RPBE predicts that the intermetallic Sc<sub>2</sub>Nb<sub>5</sub>Ga<sub>3</sub>Al<sub>20</sub> (010) surface in Cmmm (slab: large) has an oxygen adsorption energy calculated with the RPBE functional of -1.31 eV, a ΔE<sub>ads</sub>(OH) at the RPBE level of -1.05 eV and a RPBE adsorption energy of O relative to that of OH of -0.25 eV. RPBE gives the intermetallic Au<sub>2</sub>Cd<sub>3</sub> (01-11) surface in P-3m1 (remark: relaxed again to a volume 8% larger than its try's) an oxygen adsorption energy calculated with the RPBE functional of 1.67 eV, a ΔE<sub>ads</sub>(OOH) at the RPBE level of 4.01 eV and a RPBE adsorption energy of O relative to that of OOH of -2.34 eV.